{"compound": "Ga2CrS4", "space_group": "P-1", "method": "r2SCAN with spin–orbit coupling", "anisotropy constant K [MJ/m³]": 0.35, "MCA energy [meV per magnetic atom]": 0.31}
{"compound": "Cr3 Ge2 Hf1", "space_group": "P63/mmc", "method": "r2SCAN with spin–orbit coupling", "anisotropy constant K [MJ/m³]": 0.67, "MCA energy [meV per magnetic atom]": 0.13, "anisotropy field B_a [T]": 6.7, "magnetic hardness parameter κ": 3.63, "upper limit of the energy product [kJ/m³]": 13, "spin magnetization μ₀M [T]": 0.25}
{"compound": "Cl6 Os1 Sr1", "space_group": "R-3m", "method": "r2SCAN with spin–orbit coupling", "remark": "may be wrong, to judge by measurements", "anisotropy constant K [MJ/m³]": -60.8, "MCA energy [meV per magnetic atom]": -74}
{"compound": "NiRh5Pt6", "space_group": "Immm", "method": "r2SCAN with spin–orbit coupling", "anisotropy constant K [MJ/m³]": 2.61, "MCA energy [meV per magnetic atom]": 0.47, "anisotropy field B_a [T]": 16, "magnetic hardness parameter κ": 4.40, "upper limit of the energy product [kJ/m³]": 34, "spin magnetization μ₀M [T]": 0.41}
{"compound": "Mn3 Rh3 Se8", "space_group": "R-3m", "method": "r2SCAN with spin–orbit coupling", "anisotropy constant K [MJ/m³]": 0.18, "MCA energy [meV per magnetic atom]": 0.11, "spin magnetization μ₀M [T]": 0.16}
{"compound": "Fe1 Ru1 Ta1 Ti1", "space_group": "F-43m", "method": "r2SCAN with spin–orbit coupling", "anisotropy constant K [MJ/m³]": 0.63, "MCA energy [meV per magnetic atom]": 0.23}
{"compound": "Cr1 Fe1 Rh2", "space_group": "Pmmm", "method": "r2SCAN with spin–orbit coupling", "anisotropy constant K [MJ/m³]": 0.61, "MCA energy [meV per magnetic atom]": 0.10}
{"compound": "Hf1 Mn1 Pt6", "space_group": "P4/mmm", "method": "r2SCAN with spin–orbit coupling", "anisotropy constant K [MJ/m³]": -1.52, "MCA energy [meV per magnetic atom]": -1.2, "spin magnetization μ₀M [T]": 0.45}